BaBi$_2$CaZn (Cmc2$_1$, orthorhombic), at T = 300 K
functional: r2SCAN+rVV10
median mean free path Λ of thermal energy carriers: 19 nm
median group velocity of heat-carrying phonons: 1.5 km/s
median phonon lifetime (heat-carrying modes): 12 ps

Ge$_3$SiTi$_2$ (C222$_1$, orthorhombic), at T = 300 K
functional: r²SCAN
median mean free path Λ of thermal energy carriers: 87 nm
median group velocity of heat-carrying phonons: 3.4 km/s
median phonon lifetime (heat-carrying modes): 23 ps

RhAs2 (P21/c), at 600 K
functional: r²SCAN
median mean free path Λ of thermal energy carriers: 39 nm
median group velocity of heat-carrying phonons: 2.9 km/s
median phonon lifetime (heat-carrying modes): 13 ps

Ca$_3$IrO$_6$ (R-3, rhombohedral), at T = 300 K
functional: r²SCAN
median mean free path Λ of thermal energy carriers: 68 nm
median group velocity of heat-carrying phonons: 2.9 km/s
median phonon lifetime (heat-carrying modes): 22 ps